Compound & Space group & System & Functional & Result \\
\hline
MgScPt & P31m & Cd substituting for Mg, 1 in 9 & GGA-PBEsol & ΔE$_{sub}$ 0.22 eV \\
ScSnIO6 & P312 & +2.4% biaxial strain in the (0001) plane & r²SCAN & lowest optical phonon frequency at Γ (imaginary shown as negative) 35.24 cm-1; ε$_∞$ (isotropic average) 5.013; mean long-wavelength refractive index 2.239 \\